Computed values

GaSe, doped with 10^17.55 cm⁻³ Cu, grown at 800 °C with anion share 1; VASP (PBEsol); log10 of the compensating charge per cm³: 16.45; supersaturation: -0.0186 eV